ScInN2 (space group No. 166); PBEsol; unit cell volume (hexagonal axes) 142.1 Å³; number of atoms in the cell 12
NbSi2O6 (space group No. 162); r2SCAN; unit cell volume 82.32 Å³; number of atoms in the cell 9